Crystal, Symmetry, Case, Theory, Remark, Result
trigonal MgGeTeO6, P-31c, "Mg_Ge center, chemical potentials set by the host's decomposition products", r2SCAN with HSE06 band edges, -, defect formation energy of the -1 charge state for EF at the valence band edge 5.29 eV; defect formation energy of the -2 charge state for EF at the valence band edge 7.73 eV
LiTa3O8, C2/c, "interstitial Ta, in the growth that favours it most", r2SCAN with HSE06 band edges, further charges may be stable, defect formation energy of the +5 charge state for EF at the valence band edge -17.36 eV; defect formation energy of the +3 charge state for EF at the valence band edge -9.66 eV; defect formation energy of the +2 charge state for EF at the valence band edge -5.50 eV; defect formation energy of the +1 charge state for EF at the valence band edge -0.88 eV
trigonal Sr3Al3Ge2SbO14, P321, "Mg_Al center, at the defect's most favorable μ limit", r2SCAN with HSE06 band edges, further charges may be stable, defect formation energy of the 0 charge state for EF at the valence band edge 1.53 eV; defect formation energy of the -1 charge state for EF at the valence band edge 3.31 eV
orthorhombic Cs(NH3)NH2, Pnma, "Ca_Cs center, chemical potentials set by the host's decomposition products", r2SCAN with HSE06 band edges, -, defect formation energy of the +1 charge state for EF at the valence band edge -1.51 eV; defect formation energy of the 0 charge state for EF at the valence band edge 2.15 eV
Ag2SnSeS2, Cmc21, "Sb on Sn's site, in the growth that favours it most", r2SCAN+rVV10 with HSE06 band edges, -, defect formation energy of the +1 charge state for EF at the valence band edge 0.11 eV; defect formation energy of the 0 charge state for EF at the valence band edge 0.64 eV; defect formation energy of the -1 charge state for EF at the valence band edge 1.19 eV
tetragonal CdZnTe2, I-42d, "Te_Cd center, at the defect's most favorable μ limit", r2SCAN+rVV10 with HSE06 band edges, -, defect formation energy of the +2 charge state for EF at the valence band edge 0.97 eV; defect formation energy of the +1 charge state for EF at the valence band edge 1.05 eV; defect formation energy of the 0 charge state for EF at the valence band edge 1.51 eV; defect formation energy of the -1 charge state for EF at the valence band edge 2.86 eV; defect formation energy of the -2 charge state for EF at the valence band edge 4.34 eV
marcasite-type FeP2, -, "N_P center, at the defect's most favorable μ limit", r2SCAN with HSE06 band edges, -, defect formation energy of the +1 charge state for EF at the valence band edge 2.20 eV; defect formation energy of the 0 charge state for EF at the valence band edge 2.90 eV; defect formation energy of the -2 charge state for EF at the valence band edge 6.11 eV
monoclinic Sr4SeS3, C2/m, "V_S center, Wyckoff position 2d (0, 0.5, 0.5), growth conditions most favorable for the defect", r2SCAN+rVV10 with HSE06 band edges, further charges may be stable, defect formation energy of the +2 charge state for EF at the valence band edge -3.85 eV; defect formation energy of the +1 charge state for EF at the valence band edge -2.33 eV; defect formation energy of the 0 charge state for EF at the valence band edge 0.45 eV
monoclinic TbTaO4, C2/c, "Tb_Ta center, at the defect's most favorable μ limit", r2SCAN with HSE06 band edges, further charges may be stable, defect formation energy of the 0 charge state for EF at the valence band edge 4.13 eV; defect formation energy of the -1 charge state for EF at the valence band edge 4.34 eV; defect formation energy of the -2 charge state for EF at the valence band edge 5.92 eV
pyrochlore Bi2Pt2O7, -, "C_O center, 48f position, fractional coordinates 0.42, 0.12, 0.12, with the compound's decomposition products as reservoirs", r2SCAN with HSE06 band edges, further charges may be stable, defect formation energy of the 0 charge state for EF at the valence band edge 6.00 eV; defect formation energy of the -1 charge state for EF at the valence band edge 7.21 eV; defect formation energy of the -2 charge state for EF at the valence band edge 9.62 eV
rhombohedral CsTmS2, R-3m, "V_Tm center, at the defect's most favorable μ limit", r2SCAN+rVV10 with HSE06 band edges, further charges may be stable, defect formation energy of the +3 charge state for EF at the valence band edge 1.84 eV; defect formation energy of the +2 charge state for EF at the valence band edge 2.28 eV; defect formation energy of the +1 charge state for EF at the valence band edge 2.68 eV; defect formation energy of the 0 charge state for EF at the valence band edge 4.12 eV; defect formation energy of the -1 charge state for EF at the valence band edge 5.00 eV; defect formation energy of the -2 charge state for EF at the valence band edge 6.11 eV
tetragonal Mg2ZnN2, I4/mmm, "V_Zn center, chemical potentials set by the host's decomposition products", r2SCAN with HSE06 band edges, further charges may be stable, defect formation energy of the +4 charge state for EF at the valence band edge -0.26 eV; defect formation energy of the +3 charge state for EF at the valence band edge -0.16 eV; defect formation energy of the +2 charge state for EF at the valence band edge 0.34 eV; defect formation energy of the +1 charge state for EF at the valence band edge 1.52 eV; defect formation energy of the 0 charge state for EF at the valence band edge 2.79 eV; defect formation energy of the -1 charge state for EF at the valence band edge 4.02 eV
scheelite-type LuVO4, I41/a, "Lu vacancy, in the growth that favours it most", r2SCAN with HSE06 band edges, further charges may be stable, defect formation energy of the +2 charge state for EF at the valence band edge 3.13 eV; defect formation energy of the +1 charge state for EF at the valence band edge 4.18 eV; defect formation energy of the 0 charge state for EF at the valence band edge 6.08 eV; defect formation energy of the -1 charge state for EF at the valence band edge 6.96 eV; defect formation energy of the -3 charge state for EF at the valence band edge 9.79 eV
tetragonal MgCdSe2, P-4m2, "Al_Mg center, at the defect's most favorable μ limit", r2SCAN+rVV10 with HSE06 band edges, further charges may be stable, defect formation energy of the +1 charge state for EF at the valence band edge -1.73 eV; defect formation energy of the 0 charge state for EF at the valence band edge 0.73 eV
cubic Mg4P6N12S, I-43m, "C_N center, at the defect's most favorable μ limit", r2SCAN with HSE06 band edges, -, defect formation energy of the +3 charge state for EF at the valence band edge 1.77 eV; defect formation energy of the +1 charge state for EF at the valence band edge 1.51 eV; defect formation energy of the 0 charge state for EF at the valence band edge 2.39 eV; defect formation energy of the -1 charge state for EF at the valence band edge 5.07 eV
orthorhombic Sr3AlP3, Cmce, "Li_Sr center, Wyckoff position 8f (0, 0.17, 0.15), at the chemical potential limit most favorable to the defect", r2SCAN+rVV10 with HSE06 band edges, further charges may be stable, defect formation energy of the +1 charge state for EF at the valence band edge 2.46 eV; defect formation energy of the 0 charge state for EF at the valence band edge 1.74 eV; defect formation energy of the -1 charge state for EF at the valence band edge 2.13 eV